Computed values

Q: What does DFT (r2SCAN) give for Cs2NaSbF6 (space group No. 225)?
A: The unit cell volume (Z = 4) is 747.2 Å³.

Q: What does DFT-PBEsol give for Pt3CuAl2 (space group No. 156)?
A: The unit cell volume is 86.95 Å³ and the number of formula units Z is 1.

Q: What does DFT (r2SCAN) give for Ca2IrGa2 (space group C2/c)?
A: The conventional cell volume (Z = 4) is 433.0 Å³.

Q: What does hybrid DFT (HSE06) give for La3YSe6 (space group No. 156)?
A: The unit cell volume (Z = 1) is 293.5 Å³.

Task: estimate the DFT (r2SCAN) result for CsCuSe4 (space group P212121).
Answer: conventional cell volume 726.0 Å³ and number of atoms in the cell 24

Task: estimate the DFT-PBEsol result for CuPt2IrAl4 (space group Cmmm).
Answer: cell volume V (Z = 2) 220.1 Å³

Q: What does PBEsol+U give for Zn6S5Se (space group No. 25)?
A: The cell volume V is 226.3 Å³ and the number of atoms in the cell is 12.

Task: estimate the optB86b-vdW result for In2TiO5 (space group No. 44).
Answer: unit-cell volume (16 atoms) 216.0 Å³